Ca3LaSb3 [P213] by r²SCAN+rVV10 -> elastic constant C11 94.8 GPa, elastic constant C12 22.1 GPa, elastic constant C44 23.6 GPa
Ta2W2Mo [C2/m] by PBEsol+DMFT -> maximum long-time d-shell magnetic moment in the paramagnetic phase 0.000 μB, largest equal-time local magnetic moment of any d shell 1.726 μB, effective mass enhancement 1.015
LiSr2CoN2 [P42/mnm] by r²SCAN shifted to the HSE06 gap -> n(E ⊥ c) at 589 nm 3.24, refractive index n_c at 589 nm 3.02
ZrRhPdAl [I-4m2] by r2SCAN -> formation energy -0.89 eV atom⁻¹
LiAlO2 [P6_3/mmc], under 12 GPa by HSE06 -> ΔV/V_0 -6.754 %
Sr3Ca2Sb3 [P6_3/mcm] by r²SCAN+rVV10 -> Bader partial charge averaged over Sr sites 1.28 e, Bader partial charge averaged over Ca sites 1.38 e, Bader partial charge averaged over Sb sites -2.08 e
Cd31SiSe24S8 [Cm] by HSEsol -> magnetic moment per atom 0.00 μ_B/atom
BeB2H6 [Ibam] by r²SCAN+rVV10 -> EFG tensor eigenvalue V_zz for Be -0.68 ×10²¹ V/m², EFG asymmetry parameter η at the Be site 0.14, Be NQCC (absolute value) 0.874 MHz, highest ν_NQR(Be) 0.438 MHz, EFG tensor eigenvalue V_zz for B 0.70 ×10²¹ V/m², EFG asymmetry parameter η at the B site 1
C3H20N4S10 [Fmm2], at 1.5 GPa by PBE0 -> computed lowest direct bandgap 3.233 eV
Y2MgS3 [I4/mmm] by r2SCAN -> atomic volume 20.2 Å³/atom
Ag3NbSe2S2 [Cmm2], F on Se's site by r²SCAN+rVV10 with HSE06 band edges -> emission linewidth at room temperature for hole capture by the 0 charge state 0.37 eV
ScRuIn3 [Pm-3m] by r2SCAN -> ε′(633 nm) 2.6, absorptive part ε_2 of the complex permittivity for 633 nm light 18
Ca2PdP2 [C2/m] by r2SCAN -> 400–700 nm absorption cross section per volume of a sphere in water in the small-particle limit 11 μm²/μm³, 700–1350 nm absorption cross section per volume of a sphere in water in the small-particle limit 3.8 μm²/μm³
TaPd2Cu [I4/mmm] by r2SCAN -> formation energy -0.32 eV atom⁻¹
Na14Mn2O9 [P-3] by r²SCAN+U -> Bader partial charge averaged over Na sites 0.83 e, Bader partial charge averaged over Mn sites 1.29 e, Bader partial charge averaged over O sites -1.58 e
Ba8Sn3Sb4O24 [Cmmm] by r2SCAN -> atomic volume 14.4 Å³/atom
F-43m BN(100) on P-4m2 Si3Ge(110) [diamond structure (100)] by r²SCAN+rVV10 with HSE06 band edges -> ΔE_v (film relative to the substrate) -2.07 eV, ΔE_c (film relative to the substrate) 2.90 eV
ZnTaO3F [P-1], point defect Eu_{Zn}, Δμ at the growth limit of lowest defect ΔH_f by r²SCAN with HSE06 band edges -> defect formation energy at the valence band maximum (q = +2) -2.77 eV, defect formation energy at the valence band maximum (q = +1) -1.92 eV, defect formation energy at the valence band maximum (q = 0) 1.80 eV
Ti5VN3 [Cmmm] by r2SCAN -> Fermi-level density of states 0.42 per eV per atom
Sr3Cu [Cmcm] by r²SCAN+rVV10 -> hull distance 66 meV per atom, E_coh per atom 2.45 eV atom⁻¹, density 3.34 g cm⁻³
BaCu2SiS4 [I222] by r2SCAN (remark: without LO-TO splitting) -> highest phonon wavenumber at q = 0 (without LO–TO splitting) 502 cm-1
Ca2MgAuN [P4/mmm] by r2SCAN -> ε′(633 nm) 0.21, absorptive part ε_2 of the complex permittivity for 633 nm light 2.2
Sr2Mg2P3 [C2/m] by r2SCAN -> modulus of elasticity in shear 39.5 GPa, Young's modulus E 95.5 GPa, Poisson's ratio σ 0.21, density 3.12 g cm⁻³, bulk modulus 54.7 GPa, universal elastic anisotropy (A_U) 0.09
marcasite-type RuSb2 [Pnnm], point defect Te_{Sb}, Δμ at the growth limit of lowest defect ΔH_f by r²SCAN with HSE06 band edges (remark: further charges may be stable) -> defect formation energy at the valence band maximum (q = +1) -0.16 eV
BaMgCoGa2 [P4/mmm] by r2SCAN -> magnetic moment at the Ba site 0.08 μB, magnetic moment at the Co site 0.74 μB
LaCuOSe [P4/nmm] by vdW-DF3-opt2 -> formation energy -2.12 eV atom⁻¹
Ta5N6 [P6_3/mcm] by r2SCAN -> average imaginary part of the interband relative permittivity (800–2500 nm) 14
CrAl3 [I4/mmm], uniaxially strained by +1% along [001] by LDA (remark: not the ground state) -> magnetic moment per atom 0.43 μ_B/atom
Ba2Ca2SbBiS [I4mm] by MACE-MPA-0 (machine-learned potential) -> formation energy -1.34 eV atom⁻¹
Zn0.636Cd0.364S [F-43m], random alloy by HSE06 -> computed E_g^SOC 2.74 eV, computed bowing parameter b of the energy gap 0.66 eV
Cr2NiPt5 [Pbam] by r2SCAN -> atomic volume 14.3 Å³/atom
Fe7SnAl4 [P-3m1] by OFR2 -> computed energy band gap 0.00 eV